With DFT (PBEsol), we obtain for NbMoN<sub>2</sub> in Pmm2, no. 25 an electronic density of states near the Fermi level (within about 0.2 eV) of 0.385 states/eV per atom, a Fermi velocity averaged over the Fermi surface of 4.680 10⁵ m/s, a Hill shear modulus of 208.5 GPa, a Hill-averaged Young's modulus of 523.9 GPa, an unscreened plasma energy averaged over polarisation directions of 4.990 eV and an orientation-averaged ρλ product of 10.58 10⁻¹⁶ Ω m².